With r2SCAN meta-GGA, we obtain for La2B3Cl in P-6m2, #187 an elastic constant (C11) of 179 GPa, an elastic constant (C12) of 39.3 GPa, an elastic constant (C13) of 39.5 GPa, an elastic constant (C33) of 107 GPa and an elastic constant (C44) of 37.1 GPa.

With r²SCAN+rVV10, we obtain for rock-salt holmium polonide an elastic constant (C11) of 161 GPa, an elastic constant (C12) of 14.4 GPa and an elastic constant (C44) of 0.4 GPa.

Calculations on CsSbH2Cl8 in P-1, #2 with r²SCAN+rVV10 yield an elastic constant (C45) of -1.9 GPa, an elastic constant (C46) of -1.2 GPa and an elastic constant (C56) of 1.4 GPa.

With r2SCAN meta-GGA, we obtain for Y3Zn4Al7 in C2/m an elastic constant (C44) of 76.1 GPa, an elastic constant (C55) of 45.5 GPa, an elastic constant (C66) of 65.3 GPa, an elastic constant (C15) of 2.5 GPa, an elastic constant (C25) of 3.6 GPa and an elastic constant (C35) of 1.6 GPa.

With r2SCAN meta-GGA, we obtain for Sr2Rh4GaAs3 in P-4m2, #115 an elastic constant (C11) of 170 GPa, an elastic constant (C12) of 83.3 GPa, an elastic constant (C13) of 102 GPa, an elastic constant (C33) of 177 GPa, an elastic constant (C44) of 56.1 GPa and an elastic constant (C66) of 39.7 GPa.

With r2SCAN meta-GGA, we obtain for La2NCl3 in Ibam, #72 an elastic constant (C11) of 67.5 GPa, an elastic constant (C12) of 32.9 GPa, an elastic constant (C13) of 19.9 GPa, an elastic constant (C22) of 83.0 GPa, an elastic constant (C23) of 31.9 GPa and an elastic constant (C33) of 104 GPa.

With r2SCAN meta-GGA, we obtain for V6RhGa in Pm-3, #200 an elastic constant (C11) of 367 GPa, an elastic constant (C12) of 129 GPa and an elastic constant (C44) of 81.8 GPa.

With r2SCAN meta-GGA, we obtain for PdPtB in Pmn2_1, #31 an elastic constant (C44) of 107 GPa, an elastic constant (C55) of 49.8 GPa and an elastic constant (C66) of 44.2 GPa.

With r2SCAN meta-GGA, we obtain for Ca2Sc3S6 in C2/m, #12 an elastic constant (C46) of 13.5 GPa.

Calculations on BaSrSn2 in Cmcm, #63 with r2SCAN meta-GGA yield an elastic constant (C11) of 68.0 GPa, an elastic constant (C12) of 19.1 GPa, an elastic constant (C13) of 22.0 GPa, an elastic constant (C22) of 47.2 GPa, an elastic constant (C23) of 14.1 GPa and an elastic constant (C33) of 75.5 GPa.

With r2SCAN meta-GGA, we obtain for AuGeP in C2, #5 an elastic constant (C46) of -13.2 GPa.

With r2SCAN meta-GGA, we obtain for Sr2Zn3O5 in Immm, #71 an elastic constant (C44) of 95.7 GPa, an elastic constant (C55) of 39.1 GPa and an elastic constant (C66) of 54.7 GPa.

With r2SCAN meta-GGA, we obtain for BaCdV2O7 in Pnma an elastic constant (C44) of 0.5 GPa, an elastic constant (C55) of 24.3 GPa and an elastic constant (C66) of 20.1 GPa.

With r2SCAN meta-GGA, we obtain for Sr8Rh2Pd in P-1, #2 an elastic constant (C11) of 24.0 GPa, an elastic constant (C12) of 13.7 GPa, an elastic constant (C13) of 10.9 GPa, an elastic constant (C22) of 38.1 GPa, an elastic constant (C23) of 12.9 GPa and an elastic constant (C33) of 36.6 GPa.

With r2SCAN meta-GGA, we obtain for Y2RhPtIn4 in Amm2, #38 an elastic constant (C44) of 30.0 GPa, an elastic constant (C55) of 50.8 GPa and an elastic constant (C66) of 74.7 GPa.

With r²SCAN+rVV10, we obtain for Cs4PbCl6 in R-3c an elastic constant (C11) of 24.7 GPa, an elastic constant (C12) of 10.7 GPa, an elastic constant (C13) of 11.4 GPa, an elastic constant (C33) of 32.7 GPa, an elastic constant (C44) of 10.9 GPa and an elastic constant (C14) of -0.3 GPa.